{"compound": "K2TeSe3", "space_group": "P21/c", "method": "r2SCAN+rVV10", "formation energy per atom [eV per atom]": -0.83}